Calculated properties

formula, space group, system, functional, remark, result
AlGaSe5, "I-4, tetragonal", at a pressure of 0.5 GPa, DFT-PBEsol, -, volume 23.3 Å³/atom
Ga11AlO18, "Cm, monoclinic", -, r2SCAN+rVV10, -, volume 10.3 Å³/atom
In4Al3P6Sb, "R3m, rhombohedral", -, PET-OMat-S (machine-learned potential), -, energy of formation -0.30 eV/atom
ZrNbC2, "I41/amd, tetragonal", hydrogen interstitial (H_i), DFT-r2SCAN, in a cell of 16 atoms, binding energy of one added H atom -1.29 eV; volume that one added H atom takes up 3.2 Å³